DFT results

At the r²SCAN level, TlMgLi2 [Fm-3m, no. 225] shows a cell volume V of 298.0 Å³ and a number of formula units Z of 4.
At the r²SCAN level, BiLi3O4 [I-43m, no. 217] shows a volume of the conventional unit cell of 653.9 Å³ and a number of formula units Z of 8.
According to PET-MAD-S 1.6 (machine-learned potential), Pb3SeTe2 [Immm] has a unit-cell volume of 400.0 Å³ and a number of formula units Z of 2.
At the rev-vdW-DF2 level, In2NP [P-6m2] shows a cell volume (4 atoms) of 87.36 Å³.